Computed values

| Crystal | Space group | System | Functional | Calculated SOC-corrected band gap [eV] | Calculated minimum direct band gap [eV] |
|---|---|---|---|---|---|
| La2Sn0.2Zr1.8O7 | Fd-3m, cubic | substitutionally disordered alloy | HSE | 5.67 | 5.69 |